DFT results

SevenNet-l3i5 (machine-learned potential) gives trigonal SrLaAg₂Sn₂ (P3̄m1) (remark: without LO-TO splitting) a highest optical phonon frequency at Γ of 139 cm-1.

DFT (r2SCAN) gives MgBeO2 (Pna21) (at 600 K) a lattice thermal conductivity of 11 W m⁻¹ K⁻¹, an isotopically pure lattice thermal conductivity of 11 W m⁻¹ K⁻¹, a κL at 100 nm grain size of 8.1 W m⁻¹ K⁻¹, a thermal diffusivity α (lattice only) of 2.6 mm²/s, a volumetric heat capacity at constant volume of 4.01 MJ/(m³ K) and a heat-capacity-weighted mean anharmonic linewidth relative to frequency (%) of 2.0.

HSE06 + SOC gives conduction electrons in monoclinic Y₃ONS₂ (C2/m) a thermoelectric power (TEP) at 900 K with doping of 1e+18 per cubic centimetre of -686 μV K⁻¹, a thermoelectric power (TEP) at 900 K with doping of 1e+19 per cubic centimetre of -488 μV K⁻¹, a thermoelectric power (TEP) at 900 K with doping of 1e+20 per cubic centimetre of -291 μV K⁻¹ and a thermoelectric power (TEP) at 900 K with doping of 1e+21 per cubic centimetre of -117 μV K⁻¹.

r2SCAN+rVV10 with HSE06 band edges gives Pm-3m YAg(100) on Fd-3m ZnCr2O4(100) (remark: this method failed a lab check: a barrier's change between two metals on one substrate) a ΦBn of 1.74 eV and a ΦBp of 2.51 eV.